With DFT-r2SCAN, we obtain for C1 Ta1 Ti1 [P3m1, trigonal] a distance to the convex hull of 51 meV atom⁻¹, a cohesive energy (E_coh) of 7.44 eV atom⁻¹, an electronic density of states at the Fermi level N(EF) of 0.65 per eV per atom, a band value of the electronic specific heat coefficient of 4.62 mJ/(mol K²), a crystallographic density Dx of 9.93 g/cm^3 and a formation energy with SOC of -0.689 eV atom⁻¹.
With DFT-r2SCAN, we obtain for La12Ni6Zn [Im-3] a distance to the convex hull of 0.0 meV atom⁻¹, a cohesive energy (E_coh) of 4.26 eV atom⁻¹, an electronic density of states at the Fermi level N(EF) of 0.90 per eV per atom, a band value of the electronic specific heat coefficient of 40.5 mJ/(mol K²) and a crystallographic density Dx of 6.61 g/cm^3.
Calculations on Ca6 Sb1 Se4 [Cmcm, orthorhombic] with r²SCAN+rVV10 yield a distance to the convex hull of 52 meV atom⁻¹, a cohesive energy (E_coh) of 4.38 eV atom⁻¹, an electronic density of states at the Fermi level N(EF) of 0.04 per eV per atom, a band value of the electronic specific heat coefficient of 0.9 mJ/(mol K²), a crystallographic density Dx of 3.67 g/cm^3 and a formation energy with SOC of -1.937 eV atom⁻¹.
Calculations on diiron nitride (Fe2N) [P-1, triclinic] with DFT-r2SCAN yield a distance to the convex hull of 88 meV atom⁻¹, a cohesive energy (E_coh) of 4.73 eV atom⁻¹, an electronic density of states at the Fermi level N(EF) of 0.47 per eV per atom, a band value of the electronic specific heat coefficient of 3.33 mJ/(mol K²) and a crystallographic density Dx of 6.81 g/cm^3. In the lab, Fe2N (phase not stated) shows a density of 7.08 g/cm³ (X-ray density).
Calculations on Mn2Ni3Ge [R-3m] with DFT-r2SCAN yield a distance to the convex hull of 9 meV atom⁻¹, a cohesive energy (E_coh) of 4.35 eV atom⁻¹, an electronic density of states at the Fermi level N(EF) of 0.62 per eV per atom, a band value of the electronic specific heat coefficient of 8.82 mJ/(mol K²) and a crystallographic density Dx of 7.92 g/cm^3.
Calculations on Hf4AuGa3 [Pmm2] with DFT-r2SCAN yield a distance to the convex hull of 59 meV atom⁻¹, a cohesive energy (E_coh) of 5.21 eV atom⁻¹, an electronic density of states at the Fermi level N(EF) of 0.65 per eV per atom, a band value of the electronic specific heat coefficient of 12.24 mJ/(mol K²), a crystallographic density Dx of 12.27 g/cm^3 and a formation energy with SOC of -0.558 eV atom⁻¹.
Calculations on C2 Mg1 Sn1 Zr4 [P-6m2, hexagonal] with DFT-r2SCAN yield a distance to the convex hull of 45 meV atom⁻¹, a cohesive energy (E_coh) of 6.08 eV atom⁻¹, an electronic density of states at the Fermi level N(EF) of 0.44 per eV per atom, a band value of the electronic specific heat coefficient of 8.32 mJ/(mol K²), a crystallographic density Dx of 5.92 g/cm^3 and a formation energy with SOC of -0.711 eV atom⁻¹.
Calculations on Ga1 Mg4 Y5 [P4/mmm, tetragonal] with DFT-r2SCAN yield a distance to the convex hull of 24 meV atom⁻¹, a cohesive energy (E_coh) of 3.25 eV atom⁻¹, an electronic density of states at the Fermi level N(EF) of 0.72 per eV per atom, a band value of the electronic specific heat coefficient of 17.0 mJ/(mol K²) and a crystallographic density Dx of 3.82 g/cm^3.
With DFT-r2SCAN, we obtain for As1 Sc1 Ti1 [P4/nmm, tetragonal] a distance to the convex hull of 0.0 meV atom⁻¹, a cohesive energy (E_coh) of 4.98 eV atom⁻¹, an electronic density of states at the Fermi level N(EF) of 0.77 per eV per atom, a band value of the electronic specific heat coefficient of 5.43 mJ/(mol K²) and a crystallographic density Dx of 5.20 g/cm^3.
Calculations on Fe1 Ru1 Ta1 Zn1 [F-43m, cubic] with DFT-r2SCAN yield a distance to the convex hull of 131 meV atom⁻¹, a cohesive energy (E_coh) of 5.24 eV atom⁻¹, an electronic density of states at the Fermi level N(EF) of 0.33 per eV per atom, a band value of the electronic specific heat coefficient of 3.08 mJ/(mol K²), a crystallographic density Dx of 11.94 g/cm^3 and a formation energy with SOC of -0.146 eV atom⁻¹.
Calculations on Er3NiSi3 [C2/m] with DFT-r2SCAN yield a distance to the convex hull of 7 meV atom⁻¹, an electronic density of states at the Fermi level N(EF) of 0.54 per eV per atom, a band value of the electronic specific heat coefficient of 8.96 mJ/(mol K²) and a crystallographic density Dx of 8.06 g/cm^3.
Calculations on Rb4IrF10 [I4/m] with DFT-r2SCAN yield a distance to the convex hull of 57 meV atom⁻¹, a cohesive energy (E_coh) of 3.53 eV atom⁻¹, an electronic density of states at the Fermi level N(EF) of 0.57 per eV per atom, a band value of the electronic specific heat coefficient of 20.1 mJ/(mol K²), a crystallographic density Dx of 4.23 g/cm^3 and a formation energy with SOC of -2.276 eV atom⁻¹.
With DFT-r2SCAN, we obtain for Ba1 F1 Rh1 Sb1 [P4/nmm, tetragonal] a distance to the convex hull of 1 meV atom⁻¹, a cohesive energy (E_coh) of 4.81 eV atom⁻¹, an electronic density of states at the Fermi level N(EF) of 0.34 per eV per atom, a band value of the electronic specific heat coefficient of 3.24 mJ/(mol K²), a crystallographic density Dx of 6.89 g/cm^3 and a formation energy with SOC of -2.078 eV atom⁻¹.
With DFT-r2SCAN, we obtain for Nb1 Pd7 [I4/mmm, tetragonal] a distance to the convex hull of 22 meV atom⁻¹, a cohesive energy (E_coh) of 4.68 eV atom⁻¹, an electronic density of states at the Fermi level N(EF) of 0.41 per eV per atom, a band value of the electronic specific heat coefficient of 7.68 mJ/(mol K²) and a crystallographic density Dx of 11.5 g/cm^3.
Calculations on In1 Pd1 Ru1 Zr1 [F-43m, cubic] with DFT-r2SCAN yield a distance to the convex hull of 85 meV atom⁻¹, a cohesive energy (E_coh) of 5.19 eV atom⁻¹, an electronic density of states at the Fermi level N(EF) of 0.73 per eV per atom, a band value of the electronic specific heat coefficient of 6.88 mJ/(mol K²) and a crystallographic density Dx of 9.93 g/cm^3.
With DFT-r2SCAN, we obtain for Cu6 Ni1 Rh1 [Amm2, orthorhombic] a distance to the convex hull of 35 meV atom⁻¹, a cohesive energy (E_coh) of 4.15 eV atom⁻¹, an electronic density of states at the Fermi level N(EF) of 0.48 per eV per atom, a band value of the electronic specific heat coefficient of 9.12 mJ/(mol K²) and a crystallographic density Dx of 9.64 g/cm^3.
Calculations on Cr2 N6 Y3 [C2/m, monoclinic] with DFT-r2SCAN yield a distance to the convex hull of 140 meV atom⁻¹, a cohesive energy (E_coh) of 5.61 eV atom⁻¹, an electronic density of states at the Fermi level N(EF) of 0.45 per eV per atom, a band value of the electronic specific heat coefficient of 11.7 mJ/(mol K²) and a crystallographic density Dx of 5.73 g/cm^3.
With DFT-r2SCAN, we obtain for Al2 Mn1 Ti6 [P-62m, hexagonal] a distance to the convex hull of 83 meV atom⁻¹, a cohesive energy (E_coh) of 4.49 eV atom⁻¹, an electronic density of states at the Fermi level N(EF) of 0.84 per eV per atom, a band value of the electronic specific heat coefficient of 17.82 mJ/(mol K²) and a crystallographic density Dx of 4.44 g/cm^3.
With DFT-r2SCAN, we obtain for Y5In2Ga [Pbam] a distance to the convex hull of 41 meV atom⁻¹, a cohesive energy (E_coh) of 4.07 eV atom⁻¹, an electronic density of states at the Fermi level N(EF) of 0.67 per eV per atom, a band value of the electronic specific heat coefficient of 12.56 mJ/(mol K²) and a crystallographic density Dx of 5.59 g/cm^3.
With DFT-r2SCAN, we obtain for As8 Fe3 Rh1 [P2/m, monoclinic] a distance to the convex hull of 18 meV atom⁻¹, a cohesive energy (E_coh) of 3.76 eV atom⁻¹, an electronic density of states at the Fermi level N(EF) of 0.21 per eV per atom, a band value of the electronic specific heat coefficient of 6.0 mJ/(mol K²) and a crystallographic density Dx of 7.62 g/cm^3.
With r²SCAN+U, we obtain for Fe1 O4 Pd1 [I4_1md, tetragonal] a distance to the convex hull of 95 meV atom⁻¹, an electronic density of states at the Fermi level N(EF) of 0.23 per eV per atom, a band value of the electronic specific heat coefficient of 3.30 mJ/(mol K²) and a crystallographic density Dx of 6.10 g/cm^3.
Calculations on Al2 Cu2 Ga1 Sr1 [Cmcm, orthorhombic] with DFT-r2SCAN yield a distance to the convex hull of 65 meV atom⁻¹, a cohesive energy (E_coh) of 3.61 eV atom⁻¹, an electronic density of states at the Fermi level N(EF) of 0.17 per eV per atom, a band value of the electronic specific heat coefficient of 2.46 mJ/(mol K²) and a crystallographic density Dx of 5.16 g/cm^3.
With DFT-r2SCAN, we obtain for Pd2SnSi [Pmc21] a distance to the convex hull of 84 meV atom⁻¹, a cohesive energy (E_coh) of 4.46 eV atom⁻¹, an electronic density of states at the Fermi level N(EF) of 0.26 per eV per atom, a band value of the electronic specific heat coefficient of 2.48 mJ/(mol K²), a crystallographic density Dx of 8.62 g/cm^3 and a formation energy with SOC of -0.424 eV atom⁻¹.
With DFT-r2SCAN, we obtain for TmRh2Ge2 [I4/mmm] a distance to the convex hull of 9 meV atom⁻¹, an electronic density of states at the Fermi level N(EF) of 0.46 per eV per atom, a band value of the electronic specific heat coefficient of 5.45 mJ/(mol K²) and a crystallographic density Dx of 10.11 g/cm^3.